First-principles data

compound & symmetry & method & remark & result \\
\hline
Mo$_7$B$_3$ & P6$_3$mc, hexagonal & r2SCAN & - & electrical resistivity due to phonon scattering at 300 K in the direction of highest conductivity (r²SCAN plus any spin-orbit coupling correction) 130.59 uOhm cm \\
SmZrF7 & P21 & r2SCAN & 4f levels left out & formation energy relative to the convex hull 27 meV atom⁻¹; volumetric mass density 4.27 g/cc \\